Calculated properties

HSEsol predicts that PtTa$_5$ in Cmmm has a cell volume V (Z = 2) of 204.4 Å³.
r2SCAN+rVV10 predicts that Sb$_8$Te$_3$ in R$\bar{3}$m has a cell volume V (hexagonal axes, 33 atoms) of 1042 Å³ and a volume per atom of 31.59 Å³.
bond-order (force field) predicts that Cd$_4$TeSe$_3$ in P$\bar{4}$3m has a cell volume V of 232.7 Å³ and a number of atoms in the cell of 8.
r2SCAN+U predicts that MgMoO4 in P-1 has a cell volume V (36 atoms) of 518.0 Å³.